{"formula": "Ni2HfSc3", "sg": "Pmc2_1, #26", "xc": "r2SCAN meta-GGA", "bare Drude plasma energy [eV]": 2.31, "minimum principal-axis bare plasma energy ħω_p,min [eV]": 2.05, "energy of the lowest-lying plasmon [eV]": 14.08, "solar absorptance α_s (opaque) [%]": 48, "fraction of daylight transmitted by a 10-nm-thick film [%]": 26, "spectral extent of optical hyperbolicity [eV]": 0.00}
{"formula": "Th4GeTe4", "sg": "C2/m, #12", "xc": "r²SCAN+rVV10", "bare Drude plasma energy [eV]": 2.29, "minimum principal-axis bare plasma energy ħω_p,min [eV]": 1.16, "energy of the lowest-lying plasmon [eV]": 15.52, "solar absorptance α_s (opaque) [%]": 60, "fraction of daylight transmitted by a 10-nm-thick film [%]": 58, "spectral extent of optical hyperbolicity [eV]": 0.22}
{"formula": "Al4Pd2YCa", "sg": "Amm2, #38", "xc": "r2SCAN meta-GGA", "bare Drude plasma energy [eV]": 4.23, "minimum principal-axis bare plasma energy ħω_p,min [eV]": 3.82, "energy of the lowest-lying plasmon [eV]": 14.26, "−ε_1/ε_2 at 633 nm": 0.13, "solar absorptance α_s (opaque) [%]": 41, "fraction of daylight transmitted by a 10-nm-thick film [%]": 28}
{"formula": "PtCoSc2C", "sg": "P4/mmm, #123", "xc": "r2SCAN meta-GGA", "bare Drude plasma energy [eV]": 4.45, "minimum principal-axis bare plasma energy ħω_p,min [eV]": 3.34, "energy of the lowest-lying plasmon [eV]": 10.88, "−ε_1/ε_2 at 633 nm": 0.07, "solar absorptance α_s (opaque) [%]": 45, "fraction of daylight transmitted by a 10-nm-thick film [%]": 29}
{"formula": "IrRh2Mn", "sg": "P4/mmm, #123", "xc": "r2SCAN meta-GGA", "bare Drude plasma energy [eV]": 5.17, "minimum principal-axis bare plasma energy ħω_p,min [eV]": 4.73, "−ε_1/ε_2 at 633 nm": 0.58, "solar absorptance α_s (opaque) [%]": 25, "fraction of daylight transmitted by a 10-nm-thick film [%]": 13, "spectral extent of optical hyperbolicity [eV]": 0.00}
{"formula": "AlGa12In3", "sg": "P4/mmm, #123", "xc": "r2SCAN meta-GGA", "bare Drude plasma energy [eV]": 8.19, "minimum principal-axis bare plasma energy ħω_p,min [eV]": 5.79, "energy of the lowest-lying plasmon [eV]": 13.07, "−ε_1/ε_2 at 633 nm": 2.2, "solar absorptance α_s (opaque) [%]": 10, "fraction of daylight transmitted by a 10-nm-thick film [%]": 9}
{"formula": "Zn2Ir3", "sg": "R-3m, #166", "xc": "r2SCAN meta-GGA", "bare Drude plasma energy [eV]": 5.22, "minimum principal-axis bare plasma energy ħω_p,min [eV]": 2.57, "energy of the lowest-lying plasmon [eV]": 15.01, "−ε_1/ε_2 at 633 nm": 0.30, "solar absorptance α_s (opaque) [%]": 33, "fraction of daylight transmitted by a 10-nm-thick film [%]": 15}
{"formula": "InPd2Ca5", "sg": "I4/mcm, #140", "xc": "r2SCAN meta-GGA", "bare Drude plasma energy [eV]": 2.15, "minimum principal-axis bare plasma energy ħω_p,min [eV]": 2.05, "energy of the lowest-lying plasmon [eV]": 9.80, "−ε_1/ε_2 at 633 nm": 0.75, "solar absorptance α_s (opaque) [%]": 38, "fraction of daylight transmitted by a 10-nm-thick film [%]": 39}
{"formula": "Mg2IrSn", "sg": "P63/mmc", "xc": "r2SCAN meta-GGA", "bare Drude plasma energy [eV]": 4.88, "minimum principal-axis bare plasma energy ħω_p,min [eV]": 2.43, "energy of the lowest-lying plasmon [eV]": 14.59, "−ε_1/ε_2 at 633 nm": 0.04, "solar absorptance α_s (opaque) [%]": 49, "fraction of daylight transmitted by a 10-nm-thick film [%]": 36}
{"formula": "Zn2Ta", "sg": "Fd-3m, #227", "xc": "r2SCAN meta-GGA", "bare Drude plasma energy [eV]": 4.12, "energy of the lowest-lying plasmon [eV]": 16.84, "solar absorptance α_s (opaque) [%]": 43, "fraction of daylight transmitted by a 10-nm-thick film [%]": 28, "mean imaginary part of the interband dielectric function from 800 to 2500 nm": 37}
{"formula": "Ca2Sr", "sg": "P4/nmm, #129", "xc": "r2SCAN meta-GGA", "bare Drude plasma energy [eV]": 3.49, "minimum principal-axis bare plasma energy ħω_p,min [eV]": 3.26, "energy of the lowest-lying plasmon [eV]": 4.09, "transparency window width above the plasmon energy [eV]": 0.09, "−ε_1/ε_2 at 633 nm": 1.7, "solar absorptance α_s (opaque) [%]": 26}
{"formula": "Sn2In2SrBa", "sg": "P6_3/mmc, #194", "xc": "r2SCAN meta-GGA", "bare Drude plasma energy [eV]": 2.13, "minimum principal-axis bare plasma energy ħω_p,min [eV]": 1.75, "energy of the lowest-lying plasmon [eV]": 10.87, "interband transition threshold [eV]": 0.48, "solar absorptance α_s (opaque) [%]": 49, "fraction of daylight transmitted by a 10-nm-thick film [%]": 20}
{"formula": "Ca2Pd4Ga3", "sg": "Cmce", "xc": "r2SCAN meta-GGA", "bare Drude plasma energy [eV]": 3.64, "minimum principal-axis bare plasma energy ħω_p,min [eV]": 3.27, "energy of the lowest-lying plasmon [eV]": 12.23, "−ε_1/ε_2 at 633 nm": 0.65, "solar absorptance α_s (opaque) [%]": 34, "fraction of daylight transmitted by a 10-nm-thick film [%]": 35}
{"formula": "Zn2ScGe", "sg": "P4/mmm, #123", "xc": "r2SCAN meta-GGA", "bare Drude plasma energy [eV]": 6.05, "minimum principal-axis bare plasma energy ħω_p,min [eV]": 5.52, "energy of the lowest-lying plasmon [eV]": 14.97, "−ε_1/ε_2 at 633 nm": 0.10, "solar absorptance α_s (opaque) [%]": 36, "fraction of daylight transmitted by a 10-nm-thick film [%]": 13}
{"formula": "SrInSi", "sg": "P63/mmc", "xc": "r2SCAN meta-GGA", "bare Drude plasma energy [eV]": 2.47, "minimum principal-axis bare plasma energy ħω_p,min [eV]": 2.00, "energy of the lowest-lying plasmon [eV]": 12.04, "solar absorptance α_s (opaque) [%]": 53, "spectral extent of optical hyperbolicity [eV]": 0.00}
{"formula": "Sn3Ti5Si", "sg": "P6_3/mcm, #193", "xc": "r2SCAN meta-GGA", "bare Drude plasma energy [eV]": 2.65, "minimum principal-axis bare plasma energy ħω_p,min [eV]": 2.10, "energy of the lowest-lying plasmon [eV]": 16.90, "solar absorptance α_s (opaque) [%]": 47, "fraction of daylight transmitted by a 10-nm-thick film [%]": 29, "spectral extent of optical hyperbolicity [eV]": 0.00}
{"formula": "Zn4AgPt", "sg": "C2/m, #12", "xc": "r2SCAN meta-GGA", "bare Drude plasma energy [eV]": 7.21, "minimum principal-axis bare plasma energy ħω_p,min [eV]": 6.34, "energy of the lowest-lying plasmon [eV]": 11.84, "−ε_1/ε_2 at 633 nm": 0.73, "solar absorptance α_s (opaque) [%]": 26, "fraction of daylight transmitted by a 10-nm-thick film [%]": 28}
{"formula": "Cu3Pd4Ge2", "sg": "C2/m, #12", "xc": "r2SCAN meta-GGA", "bare Drude plasma energy [eV]": 6.05, "minimum principal-axis bare plasma energy ħω_p,min [eV]": 4.42, "energy of the lowest-lying plasmon [eV]": 13.78, "−ε_1/ε_2 at 633 nm": 0.68, "solar absorptance α_s (opaque) [%]": 34, "fraction of daylight transmitted by a 10-nm-thick film [%]": 39}
{"formula": "Al3ZnCa3Si2", "sg": "P-62m, #189", "xc": "r2SCAN meta-GGA", "bare Drude plasma energy [eV]": 3.29, "minimum principal-axis bare plasma energy ħω_p,min [eV]": 3.12, "energy of the lowest-lying plasmon [eV]": 13.83, "−ε_1/ε_2 at 633 nm": 0.07, "solar absorptance α_s (opaque) [%]": 43, "fraction of daylight transmitted by a 10-nm-thick film [%]": 18}
{"formula": "In8Pd4Sr", "sg": "I4/mmm, #139", "xc": "r2SCAN meta-GGA", "bare Drude plasma energy [eV]": 4.58, "minimum principal-axis bare plasma energy ħω_p,min [eV]": 4.09, "energy of the lowest-lying plasmon [eV]": 12.03, "−ε_1/ε_2 at 633 nm": 0.45, "solar absorptance α_s (opaque) [%]": 34, "fraction of daylight transmitted by a 10-nm-thick film [%]": 22}
{"formula": "RhNiBaAs2", "sg": "I-4m2, #119", "xc": "r2SCAN meta-GGA", "bare Drude plasma energy [eV]": 4.32, "minimum principal-axis bare plasma energy ħω_p,min [eV]": 3.01, "energy of the lowest-lying plasmon [eV]": 13.01, "solar absorptance α_s (opaque) [%]": 49, "fraction of daylight transmitted by a 10-nm-thick film [%]": 45, "spectral extent of optical hyperbolicity [eV]": 0.00}
{"formula": "ZnMg4Ca5", "sg": "P4/mmm, #123", "xc": "r2SCAN meta-GGA", "bare Drude plasma energy [eV]": 5.38, "energy of the lowest-lying plasmon [eV]": 10.14, "−ε_1/ε_2 at 633 nm": 0.65, "solar absorptance α_s (opaque) [%]": 30, "fraction of daylight transmitted by a 10-nm-thick film [%]": 41, "spectral extent of optical hyperbolicity [eV]": 0.00}
{"formula": "Cu3ZrGe2", "sg": "C2/m, #12", "xc": "r2SCAN meta-GGA", "bare Drude plasma energy [eV]": 3.77, "minimum principal-axis bare plasma energy ħω_p,min [eV]": 3.40, "energy of the lowest-lying plasmon [eV]": 16.80, "solar absorptance α_s (opaque) [%]": 44, "fraction of daylight transmitted by a 10-nm-thick film [%]": 22, "spectral extent of optical hyperbolicity [eV]": 0.00}
{"formula": "Pd21Sr2As6", "sg": "Fm-3m, #225", "xc": "r2SCAN meta-GGA", "bare Drude plasma energy [eV]": 2.67, "energy of the lowest-lying plasmon [eV]": 14.97, "−ε_1/ε_2 at 633 nm": 0.25, "solar absorptance α_s (opaque) [%]": 44, "fraction of daylight transmitted by a 10-nm-thick film [%]": 29, "mean imaginary part of the interband dielectric function from 800 to 2500 nm": 36}
{"formula": "PtIr2Mg3YLa2", "sg": "Amm2, #38", "xc": "r2SCAN meta-GGA", "bare Drude plasma energy [eV]": 2.77, "minimum principal-axis bare plasma energy ħω_p,min [eV]": 2.28, "energy of the lowest-lying plasmon [eV]": 12.25, "−ε_1/ε_2 at 633 nm": 0.06, "solar absorptance α_s (opaque) [%]": 40, "fraction of daylight transmitted by a 10-nm-thick film [%]": 24}
{"formula": "AuPtLaCa", "sg": "F-43m, #216", "xc": "r2SCAN meta-GGA", "bare Drude plasma energy [eV]": 5.18, "energy of the lowest-lying plasmon [eV]": 10.75, "solar absorptance α_s (opaque) [%]": 43, "fraction of daylight transmitted by a 10-nm-thick film [%]": 37, "mean imaginary part of the interband dielectric function from 800 to 2500 nm": 18}
{"formula": "YTaPd6", "sg": "P4/mmm", "xc": "r2SCAN meta-GGA", "bare Drude plasma energy [eV]": 2.22, "minimum principal-axis bare plasma energy ħω_p,min [eV]": 2.03, "energy of the lowest-lying plasmon [eV]": 9.23, "solar absorptance α_s (opaque) [%]": 44, "fraction of daylight transmitted by a 10-nm-thick film [%]": 10, "spectral extent of optical hyperbolicity [eV]": 0.00}
{"formula": "PtBa2SbN", "sg": "P4/mmm, #123", "xc": "r²SCAN+rVV10", "bare Drude plasma energy [eV]": 4.31, "minimum principal-axis bare plasma energy ħω_p,min [eV]": 0.80, "energy of the lowest-lying plasmon [eV]": 10.37, "interband transition threshold [eV]": 0.84, "solar absorptance α_s (opaque) [%]": 55}
{"formula": "Pt4CaSr2Ge3", "sg": "P-4m2, #115", "xc": "r2SCAN meta-GGA", "bare Drude plasma energy [eV]": 3.74, "minimum principal-axis bare plasma energy ħω_p,min [eV]": 3.22, "energy of the lowest-lying plasmon [eV]": 13.34, "−ε_1/ε_2 at 633 nm": 0.56, "solar absorptance α_s (opaque) [%]": 45}
{"formula": "Ag5Pt7", "sg": "Pmm2, #25", "xc": "r2SCAN meta-GGA", "bare Drude plasma energy [eV]": 4.70, "minimum principal-axis bare plasma energy ħω_p,min [eV]": 3.61, "energy of the lowest-lying plasmon [eV]": 23.52, "−ε_1/ε_2 at 633 nm": 0.77, "solar absorptance α_s (opaque) [%]": 28, "fraction of daylight transmitted by a 10-nm-thick film [%]": 25}
{"formula": "Mg8Au2In", "sg": "Imm2", "xc": "r2SCAN meta-GGA", "bare Drude plasma energy [eV]": 5.71, "minimum principal-axis bare plasma energy ħω_p,min [eV]": 5.50, "energy of the lowest-lying plasmon [eV]": 10.91, "−ε_1/ε_2 at 633 nm": 1.2, "solar absorptance α_s (opaque) [%]": 24, "fraction of daylight transmitted by a 10-nm-thick film [%]": 19}
{"formula": "Ca3Rh2Ga9", "sg": "Immm", "xc": "r2SCAN meta-GGA", "bare Drude plasma energy [eV]": 3.55, "minimum principal-axis bare plasma energy ħω_p,min [eV]": 2.74, "energy of the lowest-lying plasmon [eV]": 14.34, "−ε_1/ε_2 at 633 nm": 0.05, "solar absorptance α_s (opaque) [%]": 42, "fraction of daylight transmitted by a 10-nm-thick film [%]": 21}